crystal & space group & functional & result \\
\hline
C$_{13}$H$_{13}$OP & Pc & r²SCAN+rVV10 & energy above the hull (EAH) 141 meV atom⁻¹; cohesive energy per atom 5.01 eV atom⁻¹; density 1.37 g cm⁻³ \\
PbAuAsO$_4$ & P2/c & r2SCAN & energy above the hull (EAH) 15 meV atom⁻¹; cohesive energy per atom 4.06 eV atom⁻¹; density 7.48 g cm⁻³; E$_{form}$ (SOC) -1.077 eV atom⁻¹ \\
SrTaO2N & C2221 & r2SCAN & energy above the hull (EAH) 0.0 meV atom⁻¹; cohesive energy per atom 6.72 eV atom⁻¹; density 8.00 g cm⁻³; E$_{form}$ (SOC) -2.673 eV atom⁻¹ \\
NaYPaS4 & Imma & r²SCAN+rVV10 & energy above the hull (EAH) 80 meV atom⁻¹; cohesive energy per atom 5.50 eV atom⁻¹; density 4.11 g cm⁻³; E$_{form}$ (SOC) -1.981 eV atom⁻¹ \\
CsTlF$_3$ & Fm$\bar{3}$m & r2SCAN & energy above the hull (EAH) 0.0 meV atom⁻¹; cohesive energy per atom 3.52 eV atom⁻¹; density 5.97 g cm⁻³; E$_{form}$ (SOC) -2.411 eV atom⁻¹ \\
Ba2SrY2Cu2PtO10 & C2/m & r²SCAN+U & energy above the hull (EAH) 0.0 meV atom⁻¹; density 6.73 g cm⁻³; E$_{form}$ (SOC) -2.513 eV atom⁻¹ \\
Tl$_3$Pu$_2$ZrTe$_6$ & C2/m & r²SCAN+rVV10 & energy above the hull (EAH) 12 meV atom⁻¹; cohesive energy per atom 3.91 eV atom⁻¹; density 8.00 g cm⁻³; E$_{form}$ (SOC) -0.901 eV atom⁻¹ \\
Cs$_2$CaGeBr$_6$ & Fm$\bar{3}$m & r²SCAN+rVV10 & energy above the hull (EAH) 28 meV atom⁻¹; cohesive energy per atom 3.39 eV atom⁻¹; density 4.07 g cm⁻³ \\
Cr2P5O16 & P2/c & r²SCAN+U & energy above the hull (EAH) 9 meV atom⁻¹; density 2.77 g cm⁻³ \\
beta-Cu(H$_2$PO$_2$)$_2$ & - & r²SCAN+rVV10 & energy above the hull (EAH) 176 meV atom⁻¹; cohesive energy per atom 3.95 eV atom⁻¹; density 2.84 g cm⁻³ \\
ordered Cs$_{0.5}$Na$_{0.5}$GaCl$_4$ & R$\bar{3}$ & r²SCAN+rVV10 & energy above the hull (EAH) 0.0 meV atom⁻¹; cohesive energy per atom 3.32 eV atom⁻¹; density 2.92 g cm⁻³ \\
ZnAu$_2$O$_4$ & I4$_1$/a & r2SCAN & energy above the hull (EAH) 49 meV atom⁻¹; cohesive energy per atom 3.37 eV atom⁻¹; density 10.38 g cm⁻³; E$_{form}$ (SOC) -0.586 eV atom⁻¹ \\